| formula | space group | theory | result |
|---|---|---|---|
| RbKCl2 | R-3m, No. 166 | PET-OMAD-S (machine-learned potential) | cell volume V (hexagonal axes) 391.7 Å³; number of formula units Z 3 |
| MgLaPd2 | P4/mmm, No. 123 | PBEsol | unit cell volume (4 atoms) 78.47 Å³; volume per atom 19.62 Å³ |
| tetrapalladium sulfide (Pd4S) | P-421c, No. 114 | PBEsol | volume of the unit cell (10 atoms) 144.2 Å³ |
| Sc3CuGa2 | P-3m1, No. 164 | r2SCAN | unit-cell volume (Z = 2) 217.8 Å³ |
| Sc4Sn3O12 | P-1, No. 2 | r2SCAN | unit cell volume (19 atoms) 220.4 Å³ |
| CaScCu2Si2 | P-3m1, No. 164 | HSE06 | unit-cell volume 107.0 Å³; number of formula units Z 1 |
| SnSiO4 | C2 | MACE-MPA-0 (machine-learned potential) | volume of the unit cell 445.4 Å³; number of atoms in the cell 24; volume per atom 18.56 Å³ |
| InZn2 | R-3m | PBEsol | cell volume V (hexagonal axes, Z = 3) 181.1 Å³ |
| FeNbS3 | P21/m, No. 11 | r2SCAN+rVV10 | unit cell volume 194.3 Å³; number of atoms in the cell 10 |
| rocksalt cesium fluoride | Fm-3m, No. 225 | PBE | unit cell volume (Z = 4) 229.1 Å³ |
| AlWO4 | Cmmm | r2SCAN | cell volume V 119.3 Å³; number of atoms in the cell 12; volume per atom 9.939 Å³ |
| Mo4STe7 | P3m1, No. 156 | rev-vdW-DF2 | unit cell volume 291.4 Å³; number of formula units Z 1; volume per atom 24.28 Å³ |